DFT results

According to PET-MAD-S 1.6 (machine-learned potential), Al6PAs5 in C222 (+1.5% biaxial strain in the (001) plane) has a κ_l,avg (300 K) of 49.30 W/m·K and a lattice thermal conductivity (κ_xx + κ_yy + κ_zz)/3 at 300 K with one isotope per element of 49.30 W/m·K.
At the PBEsol level, Sn3Ge2Si3 in P3m1 shows a Debye temperature Θ_D from the average sound velocity of 274.4 K.
At the PBEsol level, La2NiZnSi2 in #25 (remark: doubtful: it relaxed to a cell whose proportions differ from the given one's by over 8%) shows a ΔE_f of -0.69 eV atom⁻¹.
At the DD-RSH-CAM level, Si on B's site in CuBSeS in Cc shows a transition level (1+/1−) above E_v of 2.16 eV and a transition level (1+/1−) below E_c of 0.52 eV.
At the r2SCAN level, Ag2Al2SeS3 in C2 shows a stiffness matrix element C46 of -4.7 GPa.
At the r2SCAN+rVV10 level, Cu2ZnGeTe2S2 in #5 shows a ΔE_f of -0.35 eV atom⁻¹.
At the HSE06 level, Ga2Al3P3As2 in Imm2 shows a calculated bandgap energy of 2.12 eV.
According to r2SCAN with HSE06 band edges, a LaPd3/BAs(001) Schottky junction (remark: this method failed its lab check) has an n-type barrier height of 1.46 eV and a p-type barrier height of 0.30 eV.
At the HSE06 level, ε-VO(PO4) in #9 shows a calculated bandgap energy of 3.31 eV.
At the r2SCAN+U+rVV10 level, Sr3VBr8 in #21 shows a hole mass along the b-axis of 11 m_e, an effective mass of holes in the a direction of 16 m_e and an effective mass of holes in the c direction of 36 m_e.
According to r2SCAN, Hf2CuAg3 in #99 (remark: metallic, and in good metals electrons carry most of the heat) has a ratio of bulk modulus to shear modulus of 4.01, a longitudinal wave speed c_L of 3.91 km s⁻¹, a v_t of 1.69 km s⁻¹, an average sound velocity of 1.91 km s⁻¹, a Debye temperature θ_D of 219 K and a lower limit of lattice thermal conductivity of 0.60 W/m·K.
According to HSE06, NbSbO5 in #129 has a calculated E_g^dir of 4.133 eV.
According to GLLB-SC, Pb2SrS3 in #164 has a hole effective mass m_h* harmonically averaged over directions of 0.355 m_e.
According to r2SCAN+rVV10, LaIn2GaBr6 in R3 has a ΔE_f of -1.24 eV atom⁻¹.
According to r2SCAN, Ag3In2Ga5 in #15 has a calculated bandgap energy of 0.00 eV.
At the LDA level, FeCo2Ni in I-4m2 (-1.6% biaxial strain in the (001) plane) shows a magnetic moment per atom of 1.48 Bohr magnetons per atom.